We ran r²SCAN with spin–orbit coupling on AlCu4 (P213) (remark: The undoped crystal's own electrons and holes change the coefficient by 10 μV/K or more up to 10²¹ per cm³ at 300 K, up to 10²¹ at 600 K and up to 10²¹ at 900 K, and the second set's often at heavier doping and lower temperature too. Those values hang on the overlap, and on giving electrons and holes the same relaxation time. r2SCAN can close a real gap. HSE06 gives these bands no gap) and found that its thermopower of the undoped material at 300 K assuming DOS-proportional scattering is -24 μV K⁻¹, its thermopower of the undoped material at 600 K assuming DOS-proportional scattering is -34 μV K⁻¹ and its thermopower of the undoped material at 900 K assuming DOS-proportional scattering is -39 μV K⁻¹.
We ran HSE06 with spin–orbit coupling on GST-124 (GeSb2Te4) (R3m) and found that its thermopower of the undoped material at 300 K assuming DOS-proportional scattering is -2 μV K⁻¹, its thermopower of the undoped material at 600 K assuming DOS-proportional scattering is -21 μV K⁻¹ and its thermopower of the undoped material at 900 K assuming DOS-proportional scattering is -16 μV K⁻¹.
We ran HSE06 with spin–orbit coupling on trithorium tetraphosphide (Th3P4) (I-43d) and found that its thermopower of the undoped material at 300 K assuming DOS-proportional scattering is -833 μV K⁻¹, its thermopower of the undoped material at 600 K assuming DOS-proportional scattering is -455 μV K⁻¹ and its thermopower of the undoped material at 900 K assuming DOS-proportional scattering is -312 μV K⁻¹.
When Ag2GeTe2S (Cmc21) is calculated with HSE06 with spin–orbit coupling, the thermopower of the undoped material at 600 K assuming DOS-proportional scattering is -505 μV K⁻¹ and the thermopower of the undoped material at 900 K assuming DOS-proportional scattering is -341 μV K⁻¹.
When Ag2BiO3 (Pnn2) is calculated with HSE06 with spin–orbit coupling, the thermopower of the undoped material at 900 K assuming DOS-proportional scattering is 758 μV K⁻¹.
We ran r²SCAN with spin–orbit coupling on OSe3Te (P1) (remark: The undoped crystal's own electrons and holes change the coefficient by 10 μV/K or more up to 10¹⁸ per cm³ at 900 K, and the second set's often at heavier doping and lower temperature too. Those values hang on the gap, and on giving electrons and holes the same relaxation time. r2SCAN usually makes a gap too narrow. HSE06 gives these bands a gap of 1.97 eV) and found that its thermopower of the undoped material at 900 K assuming DOS-proportional scattering is -259 μV K⁻¹.
When AgO6TeV (P-31c) is calculated with r²SCAN with spin–orbit coupling (remark: The undoped crystal's own electrons and holes change the coefficient by 10 μV/K or more up to 10¹⁹ per cm³ at 300 K, up to 10²⁰ at 600 K and up to 10²¹ at 900 K, and the second set's often at heavier doping and lower temperature too. Those values, of which some even have their sign reversed, hang on the gap, and on giving electrons and holes the same relaxation time. r2SCAN usually makes a gap too narrow. HSE06 gives these bands a gap of 1.08 eV), the thermopower of the undoped material at 300 K assuming DOS-proportional scattering is -223 μV K⁻¹, the thermopower of the undoped material at 600 K assuming DOS-proportional scattering is -146 μV K⁻¹ and the thermopower of the undoped material at 900 K assuming DOS-proportional scattering is -119 μV K⁻¹.
When Se2SnSr (Cm) is calculated with r²SCAN with spin–orbit coupling (remark: The undoped crystal's own electrons and holes change the coefficient by 10 μV/K or more up to 10¹⁸ per cm³ at 600 K and up to 10¹⁹ at 900 K, and the second set's often at heavier doping and lower temperature too. Those values hang on the gap, and on giving electrons and holes the same relaxation time. r2SCAN usually makes a gap too narrow. HSE06 gives these bands a gap of 0.62 eV), the thermopower of the undoped material at 300 K assuming DOS-proportional scattering is 279 μV K⁻¹, the thermopower of the undoped material at 600 K assuming DOS-proportional scattering is 150 μV K⁻¹ and the thermopower of the undoped material at 900 K assuming DOS-proportional scattering is 84 μV K⁻¹.
We ran r²SCAN with spin–orbit coupling on Au2STe (Cm) (remark: The undoped crystal's own electrons and holes change the coefficient by 10 μV/K or more up to 10²⁰ per cm³ at 300 K, up to 10²¹ at 600 K and up to 10²¹ at 900 K, and the second set's often at heavier doping and lower temperature too. Those values, of which some even have their sign reversed, hang on the overlap, and on giving electrons and holes the same relaxation time. r2SCAN can close a real gap. HSE06 gives these bands no gap) and found that its thermopower of the undoped material at 300 K assuming DOS-proportional scattering is -41 μV K⁻¹, its thermopower of the undoped material at 600 K assuming DOS-proportional scattering is -58 μV K⁻¹ and its thermopower of the undoped material at 900 K assuming DOS-proportional scattering is -57 μV K⁻¹.
When Cd2Sb2Yb (P-3m1) is calculated with r²SCAN with spin–orbit coupling (remark: The undoped crystal's own electrons and holes change the coefficient by 10 μV/K or more up to 10²¹ per cm³ at 300 K, up to 10²¹ at 600 K and up to 10²¹ at 900 K, and the second set's often at heavier doping and lower temperature too. Those values, of which some even have their sign reversed, hang on the overlap, and on giving electrons and holes the same relaxation time. r2SCAN can close a real gap), the thermopower of the undoped material at 300 K assuming DOS-proportional scattering is -98 μV K⁻¹, the thermopower of the undoped material at 600 K assuming DOS-proportional scattering is -66 μV K⁻¹ and the thermopower of the undoped material at 900 K assuming DOS-proportional scattering is -54 μV K⁻¹.
When IrSi3Sm (I4mm) is calculated with hybrid DFT (HSE06), the thermopower of the undoped material at 300 K assuming DOS-proportional scattering is 9 μV K⁻¹, the thermopower of the undoped material at 600 K assuming DOS-proportional scattering is 14 μV K⁻¹ and the thermopower of the undoped material at 900 K assuming DOS-proportional scattering is 17 μV K⁻¹.
When PbYbZn (P63mc) is calculated with r²SCAN with spin–orbit coupling (remark: The undoped crystal's own electrons and holes change the coefficient by 10 μV/K or more up to 10²¹ per cm³ at 300 K, up to 10²¹ at 600 K and up to 10²¹ at 900 K, and the second set's often at heavier doping and lower temperature too. Those values, of which some even have their sign reversed, hang on the overlap, and on giving electrons and holes the same relaxation time. r2SCAN can close a real gap), the thermopower of the undoped material at 300 K assuming DOS-proportional scattering is -88 μV K⁻¹, the thermopower of the undoped material at 600 K assuming DOS-proportional scattering is -86 μV K⁻¹ and the thermopower of the undoped material at 900 K assuming DOS-proportional scattering is -70 μV K⁻¹.
When BaSb3 (C2/m) is calculated with HSE06 with spin–orbit coupling, the thermopower of the undoped material at 300 K assuming DOS-proportional scattering is 20 μV K⁻¹, the thermopower of the undoped material at 600 K assuming DOS-proportional scattering is 30 μV K⁻¹ and the thermopower of the undoped material at 900 K assuming DOS-proportional scattering is 32 μV K⁻¹.
When Ag2In2S3Se (C2) is calculated with HSE06 with spin–orbit coupling, the thermopower of the undoped material at 900 K assuming DOS-proportional scattering is -756 μV K⁻¹.
We ran r²SCAN with spin–orbit coupling on Ag2BaO4 (I41/a) (remark: The undoped crystal's own electrons and holes change the coefficient by 10 μV/K or more up to 10¹⁹ per cm³ at 900 K, and the second set's often at heavier doping and lower temperature too. Those values hang on the gap, and on giving electrons and holes the same relaxation time. r2SCAN usually makes a gap too narrow; The holes are so heavy that they may hop rather than move in bands, which the calculation assumes) and found that its thermopower of the undoped material at 600 K assuming DOS-proportional scattering is -159 μV K⁻¹ and its thermopower of the undoped material at 900 K assuming DOS-proportional scattering is -245 μV K⁻¹.
We ran r²SCAN with spin–orbit coupling on BiGaHf2Ni2 (I-42d) (remark: The undoped crystal's own electrons and holes change the coefficient by 10 μV/K or more up to 10¹⁹ per cm³ at 600 K and up to 10²⁰ at 900 K, and the second set's often at heavier doping and lower temperature too. Those values, of which some even have their sign reversed, hang on the gap, and on giving electrons and holes the same relaxation time. HSE06 gives these bands a gap of 0.42 eV) and found that its thermopower of the undoped material at 300 K assuming DOS-proportional scattering is -497 μV K⁻¹, its thermopower of the undoped material at 600 K assuming DOS-proportional scattering is -258 μV K⁻¹ and its thermopower of the undoped material at 900 K assuming DOS-proportional scattering is -190 μV K⁻¹.